## HfZrSe2Te2 (space group P-3m1), 2 + 2 superlattice
r2SCAN+D3(BJ) results
density: 6.727 g/cm³
mean distance to the nearest neighbour: 2.747 Å
lattice constant a: 3.872 Å
lattice constant c: 25.97 Å
mean distance from Zr to its 6 nearest neighbours: 2.795 Å
mean distance from Hf to its 6 nearest neighbours: 2.773 Å

## PtSi (space group P212121)
r2SCAN results
density: 12.24 g/cm³
energy above competing phases: -33 meV/atom
cohesive energy: 5.87 eV/atom
states at Fermi level: 0.23 per eV per atom
measured: PtSi (orthorhombic, Pnma): density 12.4 g/cm³ (298 K)

## c-Zr3N4 (space group I-43d)
r2SCAN results
density: 7.04 g/cm³
energy above competing phases: 61 meV/atom
cohesive energy: 6.91 eV/atom
measured: density 7.15 g/cm³ (cubic (c-Zr3N4))

## Zr4TlC2 (space group Cmcm)
r2SCAN results
density: 8.05 g/cm³
energy above competing phases: 91 meV/atom
cohesive energy: 6.38 eV/atom
states at Fermi level: 0.46 per eV per atom

## intermetallic MoRu2 (space group C2/m)
OFR2 results
density: 11.74 g/cm³
states at Fermi level: 0.79 per eV per atom

## Sr2PdAu3Bi4 (space group P-4m2)
r2SCAN+rVV10 results
density: 10.5 g/cm³

## BeP2O6 (space group I-42d)
r2SCAN results
density: 2.53 g/cm³
energy above competing phases: -98 meV/atom
cohesive energy: 5.55 eV/atom

## CH7Ga3O (space group P-1)
rVV10 results
density: 2.337 g/cm³
mean distance to the nearest neighbour: 1.506 Å
lattice constant a: 6.465 Å
lattice constant b: 6.808 Å
lattice constant c: 8.583 Å
mean distance from the Ga site to its first shell of neighbours: 1.610 Å

## magnesium tin oxide (Mg2Sn3O8) (space group P63mc)
r2SCAN results
density: 5.62 g/cm³
energy above competing phases: 67 meV/atom
cohesive energy: 4.88 eV/atom

## La10Mg5Ga2Ge3O29 (space group P1)
r2SCAN+U results
density: 6.54 g/cm³
energy above competing phases: 33 meV/atom

## Ba4Cu2O7 (space group C2/m)
r2SCAN+U results
density: 5.54 g/cm³
energy above competing phases: 108 meV/atom

## Ti3VC2As2 (space group P3m1)
r2SCAN results
density: 5.949 g/cm³
mean distance to the nearest neighbour: 2.246 Å
lattice constant a: 3.177 Å
lattice constant c: 11.77 Å
mean distance from the As site to its first shell of neighbours: 2.789 Å

## barium tantalum copper arsenide (BaTaCu2As3) (space group P2221)
r2SCAN results
density: 7.09 g/cm³
cohesive energy: 4.37 eV/atom
states at Fermi level: 0.042 per eV per atom

## MnBe8Sn3Si4P16 (space group I-4)
r2SCAN results
density: 3.15 g/cm³
energy above competing phases: 62 meV/atom
cohesive energy: 3.97 eV/atom
states at Fermi level: 0.07 per eV per atom

## titanium telluride (Ti7Te8) (space group P3m1)
r2SCAN+rVV10 results
density: 6.48 g/cm³
energy above competing phases: 14 meV/atom
cohesive energy: 4.47 eV/atom
states at Fermi level: 0.50 per eV per atom

## calcite-type AlBO3
r2SCAN+rVV10 results
density: 3.63 g/cm³
energy above competing phases: -21 meV/atom
cohesive energy: 6.71 eV/atom

## Zr2VTe4 (space group P-1)
PBEsol results
density: 7.155 g/cm³
mean distance to the nearest neighbour: 2.756 Å
lattice constant a: 3.824 Å
lattice constant b: 6.841 Å
lattice constant c: 7.641 Å
mean distance from the Zr site to its 6 nearest neighbours: 2.899 Å

## amorphous Si oxynitride with 30% N
r2SCAN+rVV10 results
remark: a learned potential made the glass; the cells have voids
density: 2.45 g/cm³

## CuInSiS4 (space group I-4)
r2SCAN results
density: 3.64 g/cm³
energy above competing phases: -7 meV/atom
cohesive energy: 3.95 eV/atom

## intermetallic Y5Pt2Bi (space group I4/mcm)
r2SCAN results
density: 8.25 g/cm³
energy above competing phases: 8 meV/atom
cohesive energy: 5.31 eV/atom
states at Fermi level: 0.80 per eV per atom

## LuTc2SiC (space group Cmcm)
r2SCAN results
density: 9.32 g/cm³
energy above competing phases: -11 meV/atom
cohesive energy: 6.40 eV/atom
states at Fermi level: 0.53 per eV per atom

## melt-quenched amorphous Al-Hf-Zr-Si-O (cation ratio Al:Hf:Zr:Si = 47:20:19:14)
r2SCAN+rVV10 results
remark: a learned potential made the glass
density: 5.03 g/cm³

## monoclinic ZnAs2
r2SCAN+rVV10 results
density: 5.19 g/cm³
energy above competing phases: -73 meV/atom
cohesive energy: 2.80 eV/atom
measured: density 5.08 g/cm³

## vanadium oxide (VO2) (space group P4/nmm)
r2SCAN+U results
density: 4.32 g/cm³
energy above competing phases: 125 meV/atom
measured: VO2 (monoclinic, P21/c): density 4.65 g/cm³ (X-ray density)

## intermetallic MnPdAl2 (space group P4/mmm)
r2SCAN results
density: 6.32 g/cm³

## Cu4HfTe4 (space group I-42m)
r2SCAN results
density: 7.05 g/cm³
energy above competing phases: 39 meV/atom
cohesive energy: 3.80 eV/atom

## HfGeSe (space group I4/mmm)
r2SCAN+rVV10 results
density: 9.78 g/cm³
cohesive energy: 5.48 eV/atom
states at Fermi level: 0.159 per eV per atom
measured: HfGeSe (tetragonal, P4/nmm): density 9.8 g/cm³ (X-ray density from lattice parameters)

## lanthanum vanadium nitride (LaVN3) (space group P1)
r2SCAN results
density: 5.98 g/cm³
energy above competing phases: 52 meV/atom
cohesive energy: 5.84 eV/atom

## Zr₀.₅₃Ba₀.₄₇O₀.₉₃N₀.₄ glass
r2SCAN+rVV10 results
remark: a learned potential made the glass
density: 5.343 g/cm³
Young's modulus: 69.891 GPa
mean coordination of the cations: 5.822
mean bond length: 2.456 Å
formation energy: -2.774 eV/atom

## intermetallic ScZrCo4 (space group F-43m)
r2SCAN results
density: 7.50 g/cm³

## Sc3SiN (space group Pm-3m)
r2SCAN results
density: 3.62 g/cm³
energy above competing phases: 82 meV/atom
cohesive energy: 5.53 eV/atom
states at Fermi level: 0.54 per eV per atom

## yttrium copper sulfide (YCu5S4) (space group P-1)
r2SCAN+rVV10 results
density: 5.29 g/cm³
energy above competing phases: 55 meV/atom
cohesive energy: 4.46 eV/atom